Crystal; Space group; Theory; Result
indium(II) telluride; P6₃/mmc; PBEsol+D3; cell volume (Z = 4) 271.0 Å³
Ca₃GeN₃; R3̄; optB88-vdW; "volume of the unit cell (hexagonal axes, Z = 6) 688.0 Å³; volume per atom 16.38 Å³"
YSc(AsO₄)₂; I4̄m2; DFT (r2SCAN); unit cell volume (24 atoms) 296.2 Å³
Ti₂WNbRu₄; Pmmm; PET-MAD-S 1.6 (machine-learned potential); "unit cell volume 119.5 Å³; number of formula units Z 1"
Y2PBr2; P-3m1; vdW-DF3-opt2; unit-cell volume (Z = 1) 133.5 Å³
SrMgSn₂O₆; R3; DFT (r2SCAN); "unit cell volume (hexagonal axes) 381.0 Å³; number of formula units Z 3"
LaY₂Cu; P4mm; DFT (r2SCAN); unit cell volume (Z = 1) 115.3 Å³
CuNa₂SbI₆; P4/m; DFT (PBE); "unit-cell volume 376.6 Å³; number of formula units Z 1"
Sc₅In₂Pb₂; Cmce; DFT (r2SCAN); "unit cell volume 884.2 Å³; number of formula units Z 4"
dilithium oxide; P4₂/mnm; DFT (r2SCAN); "volume of the conventional unit cell 56.18 Å³; number of atoms in the cell 6; volume per atom 9.363 Å³"
Mg2Si; Fm-3m; DFT (PBEsol); "unit cell volume 253.1 Å³; number of formula units Z 4"
Ta₃NbP₄; Pmmm; DFT (PBE); "volume of the conventional unit cell 130.1 Å³; number of formula units Z 1; volume per atom 16.26 Å³"
VCrC; P21212; DFT (r2SCAN); "volume of the unit cell (12 atoms) 122.9 Å³; volume per atom 10.24 Å³"
CoPtPd₂Si₄; Pm; DFT (LDA); conventional cell volume (8 atoms) 108.3 Å³
Ru5Pt; P-6m2; MACE-MPA-0 (machine-learned potential); "unit cell volume (6 atoms) 84.82 Å³; volume per atom 14.14 Å³"
KTmS₂; R3̄m; DFT (PBEsol); unit cell volume (hexagonal axes, 12 atoms) 295.4 Å³
YNiIn; C2/m; PET-OMat-S (machine-learned potential); "unit cell volume 251.0 Å³; number of formula units Z 4"
Sc₃Fe₂Si₃; Cmcm; DFT (r2SCAN); "unit cell volume 512.3 Å³; number of atoms in the cell 32; volume per atom 16.01 Å³"
ATH; P31m; r²SCAN+rVV10; "cell volume 103.3 Å³; number of formula units Z 2"
WOsSi; F-43m; r²SCAN+rVV10; "cell volume 197.9 Å³; number of formula units Z 4"
PbSrHf₂O₆; Fm3̄m; DFT (r2SCAN); unit cell volume (40 atoms) 554.7 Å³
TiPdNi₂Ge₂; P4mm; DFT (PBEsol); cell volume V (6 atoms) 81.60 Å³
HfTa; P4/mmm; DFT (LDA); "unit cell volume (Z = 1) 37.92 Å³; volume per atom 18.96 Å³"
Cs2Na2LiBr5; C2/m; PET-OMat-S+D3(BJ) (machine-learned potential); "conventional cell volume 656.3 Å³; number of formula units Z 2; volume per atom 32.82 Å³"